{"formula": "C13H13F2NO5", "sg": "P-1", "xc": "r2SCAN+rVV10", "E above hull [meV per atom]": 336, "cohesive energy [eV atom⁻¹]": 4.83, "theoretical density [g cm⁻³]": 1.66}
{"formula": "Ba4Sb4Se11", "sg": "Pnnm", "xc": "r2SCAN+rVV10", "E above hull [meV per atom]": 0.0, "cohesive energy [eV atom⁻¹]": 3.85, "theoretical density [g cm⁻³]": 5.50, "formation energy per atom including spin-orbit coupling [eV atom⁻¹]": -1.220}
{"formula": "CaMn2O4", "sg": "P21/m", "xc": "r2SCAN+U", "E above hull [meV per atom]": 41, "theoretical density [g cm⁻³]": 4.10, "measured": "CaMn2O4 (marokite, Pbcm): density = 4.63 g/cm³ (calculated from X-ray cell)"}
{"formula": "LiTl3Cr2Cl9", "sg": "P-3m1", "xc": "r2SCAN+U", "E above hull [meV per atom]": 26, "theoretical density [g cm⁻³]": 4.82, "formation energy per atom including spin-orbit coupling [eV atom⁻¹]": -1.356}
{"formula": "MgTi8O16", "sg": "P1", "xc": "r2SCAN+U", "E above hull [meV per atom]": 57, "theoretical density [g cm⁻³]": 3.99}
{"formula": "LaAmCl6", "sg": "P-6", "xc": "r2SCAN+rVV10", "E above hull [meV per atom]": 3, "cohesive energy [eV atom⁻¹]": 4.47, "theoretical density [g cm⁻³]": 4.84, "formation energy per atom including spin-orbit coupling [eV atom⁻¹]": -2.646}
{"formula": "CsCuHfTe2Se", "sg": "P21/m", "xc": "r2SCAN+rVV10", "E above hull [meV per atom]": 0.0, "cohesive energy [eV atom⁻¹]": 4.30, "theoretical density [g cm⁻³]": 6.51, "formation energy per atom including spin-orbit coupling [eV atom⁻¹]": -1.072}
{"formula": "Ba8As4OF2", "sg": "I4/mmm", "xc": "r2SCAN+rVV10", "E above hull [meV per atom]": 30, "cohesive energy [eV atom⁻¹]": 4.42, "theoretical density [g cm⁻³]": 5.20}
{"formula": "thallium(III) arsenate", "sg": "Cmcm", "xc": "r²SCAN", "E above hull [meV per atom]": 0.0, "cohesive energy [eV atom⁻¹]": 3.84, "theoretical density [g cm⁻³]": 6.74, "formation energy per atom including spin-orbit coupling [eV atom⁻¹]": -1.102}
{"formula": "C14H8O2N2Br2", "sg": "P-1", "xc": "r2SCAN+rVV10", "E above hull [meV per atom]": 276, "cohesive energy [eV atom⁻¹]": 5.30, "theoretical density [g cm⁻³]": 2.18}
{"formula": "Na5AgSi2S7", "sg": "C2/c", "xc": "r²SCAN", "E above hull [meV per atom]": 0.0, "cohesive energy [eV atom⁻¹]": 3.67, "theoretical density [g cm⁻³]": 2.57}
{"formula": "Li2Sc2Au2InAl", "sg": "P-4m2", "xc": "r²SCAN", "E above hull [meV per atom]": 0.0, "cohesive energy [eV atom⁻¹]": 3.70, "theoretical density [g cm⁻³]": 7.72, "formation energy per atom including spin-orbit coupling [eV atom⁻¹]": -0.723}
{"formula": "C4H4N8", "sg": "P21/c", "xc": "r2SCAN+rVV10", "E above hull [meV per atom]": 511, "cohesive energy [eV atom⁻¹]": 4.55, "theoretical density [g cm⁻³]": 1.71}
{"formula": "Cs4RbCl5", "sg": "Immm", "xc": "r2SCAN+rVV10", "E above hull [meV per atom]": 36, "cohesive energy [eV atom⁻¹]": 3.34, "theoretical density [g cm⁻³]": 3.28}
{"formula": "SrSnS2", "sg": "P4/mmm", "xc": "r2SCAN+rVV10", "E above hull [meV per atom]": 51, "cohesive energy [eV atom⁻¹]": 4.35, "theoretical density [g cm⁻³]": 4.36, "formation energy per atom including spin-orbit coupling [eV atom⁻¹]": -1.455}
{"formula": "LiNdBe2H8", "sg": "P-3", "xc": "r²SCAN", "remark": "4f levels left out", "E above hull [meV per atom]": 10, "theoretical density [g cm⁻³]": 2.60}